{"compound": "ordered Ta0.5Nb0.5I3Br", "space_group": "C2", "method": "PBE0-1/3", "remark": "doubtful: it includes the strain energy of another functional's geometry", "energy relative to the composition-weighted average of TaI3Br and NbI3Br in their C2/m forms [meV atom⁻¹]": -4.001}